Calculated properties

Pb2Cd2S3Te (Cm) / PBEsol (remark: doubtful) / total (electronic + ionic) dielectric constant 60.1
monoclinic BiRuO4 (C2/c, #15) / r²SCAN+SOC / MAE per unit volume 0.77 MJ/m³
orthorhombic Y3SnTe2 (Immm, #71) / PET-OMat-S (machine-learned potential) / compression modulus 57 GPa
rhombohedral Fe6Si (R-3m, #166) / r²SCAN+SOC / spin-only saturation magnetization μ₀M_s 2.16 T
tetragonal Mg5Pd4Pt (P4/mmm, #123) / r2SCAN / D(E_F) 0.32 per eV per atom
NiAs-type CrSe (P63/mmc), (10-10) surface, ending in Se over 2 Cr / r2SCAN / mean tensile surface stress (τ_11 + τ_22)/2 2.1 N/m
triclinic BaAg2SnSe3S (P1, #1) / r²SCAN+rVV10 / mean phonon frequency ⟨ω⟩ for Ag atoms 74 cm-1 / mean phonon frequency ⟨ω⟩ for Ba atoms 76 cm-1 / mean phonon frequency ⟨ω⟩ for Sn atoms 146 cm-1 / mean phonon frequency ⟨ω⟩ for Se atoms 134 cm-1 / mean phonon frequency ⟨ω⟩ for S atoms 216 cm-1
I41/a NbO2(100) on I-42d AgInSe2(101) / r²SCAN+rVV10 / work of interfacial separation 0.808 J/m2 / smallest cross-interface atomic separation 2.15 Å / interface dipole barrier -1.07 eV
rhombohedral Ge2TeSe (R3m, #160), Se_{Te} / r²SCAN+rVV10 with HSE06 band edges / (0/2−) CTL above the VBM 0.27 eV / (0/2−) CTL below the CBM 0.18 eV
triclinic C20H22AuF6N2O6Sb (P-1, #2) / HSE06 / calculated minimum vertical gap between the valence and conduction bands 3.87 eV / bandgap calculated with spin–orbit coupling (SOC) 3.83 eV / calculated smallest same-k valence-to-conduction gap with SOC 3.83 eV
K3Li2IO6 (C2/m) / r2SCAN / modulus of the iodine nuclear quadrupole coupling e²Qq/h 38.2 MHz / highest nuclear quadrupole resonance frequency of iodine 11.5 MHz
trigonal MoSeS (P-3m1, #164) / r²SCAN+rVV10 / density 5.87 g/cm^3 / energy above the lowest-energy combination of other phases 16 meV/atom / crystal binding energy relative to isolated atoms 4.78 eV/atom
hexagonal Gd3Mg3AuTl2 (P-62m, #189) / r2SCAN / closest Mg–Au contact distance 2.87 Å / closest Mg–Tl contact distance 2.97 Å / closest Gd–Au contact distance 3.09 Å
AgInS2 (I-42d), temperature: 300 / Boltzmann equation in PET-MAD, on a structure that the potential relaxed and DFT didn't / relative coherence contribution to the lattice thermal conductivity at 300 K (BTE, machine-learned potential) 23.42 % / fraction of the scattering of heat-carrying phonons arising from four-phonon (4ph) processes at 300 K in a Boltzmann transport calculation with a machine learning interatomic potential (MLIP) 40.7 % / Λ at κ_cum/κ_L = 0.5 (MLP-based phonon BTE, 300 K) 5.3 nm / lattice contribution to the a-axis thermal conductivity at 300 K (MLFF + BTE) 0.56 W/mK / κ_L along b at 300 K (BTE, MLIP) 0.56 W/mK / κ_L,c(300 K) from MLIP + phonon BTE 0.54 W/mK
V6MnIn (Pm-3) / r2SCAN / magnetic ordering (Curie) temperature 426 K / mean-field ordering temperature 598 K / magnon bandwidth W 306 meV
orthorhombic HfPd2Pt5 (Fmmm, #69) / r2SCAN / V/N 15.6 Å^3/atom
orthorhombic V6WFe5 (Immm, #71) / r2SCAN / D(E_F) 0.75 per eV per atom
hexagonal V3C2P (P63/mmc, #194) / r2SCAN / electric field gradient (EFG) V_zz at carbon nuclei 0.49 ×10²¹ V/m² / η of the EFG at C 0.00 / electric field gradient (EFG) V_zz at phosphorus nuclei -3.98 ×10²¹ V/m² / η of the EFG at P 0.00
Gd2O3 (110)/NaCl (110) junction / r²SCAN+rVV10 / work of interfacial separation 0.963 J/m2 / smallest cross-interface atomic separation 2.21 Å / interface dipole barrier -1.63 eV
B-Ta2O5, Ce_{Ta} / HSE06 / (+/−) CTL above the VBM 1.00 eV / (+/−) CTL below the CBM 3.70 eV / (−/2−) CTL above the VBM 3.64 eV / (−/2−) CTL below the CBM 1.06 eV
Rb3AcPu2Te6 (C2/m) / r²SCAN+rVV10 / energy above the hull (EAH) 4 meV/atom / crystal binding energy relative to isolated atoms 3.95 eV/atom / density 6.00 g/cm^3 / spin-orbit-corrected formation energy per atom -1.531 eV/atom
monoclinic Rb3KZn2Pb2 (Pm, #6), (001) biaxial strain, ε = -0.75% / PET-OMAD-S (machine-learned potential) / V/N 38.6 Å^3/atom
hexagonal Ca2RuGa3 (11-20) (P63/mmc, #194) / r2SCAN / work function 3.55 eV
tetragonal SiS2 (I-42d, #122), temperature: 300 / r2SCAN / c-axis lattice thermal conductivity at 300 K from the Boltzmann transport equation with r2SCAN 16.54 W/mK